Q: What does r2SCAN give for Hf₂TiN₃ (P-3m1)?
A: The heat of formation is -1.9 eV atom⁻¹.

Task: estimate the r2SCAN result for LuRuSi (Pnma).
Answer: heat of formation -0.9 eV atom⁻¹

Task: estimate the PET-OMat-S (machine-learned potential) result for SnGeSe2 (Pmc21) (remark: doubtful: it includes the strain energy of another functional's geometry).
Answer: heat of formation -0.3 eV atom⁻¹

Q: What does r2SCAN+rVV10 give for BaHg₇Te (I4/mmm) (no spin)?
A: The heat of formation is -0.4 eV atom⁻¹.

Task: estimate the PBEsol result for TiWCuNi (F-43m).
Answer: heat of formation 0.1 eV atom⁻¹

Q: What does vdW-DF-cx give for ordered InP₀.₅As₀.₅ (R3m)?
A: The heat of formation is -0.2 eV atom⁻¹.

Task: estimate the r2SCAN result for CsTaSe₃ (Cmc2₁).
Answer: heat of formation -1.2 eV atom⁻¹

Q: What does r2SCAN give for YSc₂Be₂P₂ (R-3m)?
A: The heat of formation is -1.1 eV atom⁻¹.